compound & symmetry & functional & result \\
\hline
tetragonal ordered BaRuAs$_{0.25}$P$_{0.75}$ & I4mm & r2SCAN+SOC & conventional cell volume (24 atoms) 669.0 Å³ \\
tetragonal intermetallic Nb$_{5}$Cr & P4/mmm & PBEsol & conventional cell volume 98.72 Å³; number of formula units Z 1 \\
trigonal intermetallic Cu$_{2}$Al$_{3}$ & P$\bar{3}$m1 & r2SCAN+rVV10 & conventional cell volume 72.20 Å³; number of formula units Z 1; volume per atom 14.44 Å³ \\
orthorhombic intermetallic LaCu$_{5}$Al$_{3}$ & Cmcm & r2SCAN & conventional cell volume 588.6 Å³; number of atoms in the cell 36 \\
Ba2CoTi2O7 & C2/c & r2SCAN+U & conventional cell volume (48 atoms) 707.5 Å³; volume per atom 14.74 Å³ \\
rhombohedral potassium sodium cerium oxide K$_{4}$NaCe$_{3}$O$_{8}$ & R$\bar{3}$m & r2SCAN+U & conventional cell volume (hexagonal axes) 814.6 Å³; number of formula units Z 3 \\
Ba3MgAg2 & P4/mmm & HSE06 & conventional cell volume 226.0 Å³; number of atoms in the cell 6 \\
rhombohedral lead titanium fluoride PbTiF$_{6}$ & R$\bar{3}$ & r2SCAN & conventional cell volume (hexagonal axes, Z = 3) 311.0 Å³; volume per atom 12.96 Å³ \\
hexagonal ordered Ge$_{0.5}$Si$_{0.5}$O$_{2}$ & P6$_{3}$ & PET-OMat-S (machine-learned potential) & conventional cell volume 204.3 Å³; number of atoms in the cell 12; volume per atom 17.03 Å³ \\
Fe2Zr3Si4 & C2/m & PBEsol & conventional cell volume (18 atoms) 271.3 Å³ \\
MoPt5 & P-62m & LDA & conventional cell volume (6 atoms) 88.97 Å³; volume per atom 14.83 Å³ \\
Y2Zn2O5 & Pnma & r2SCAN & conventional cell volume 454.0 Å³; number of atoms in the cell 36 \\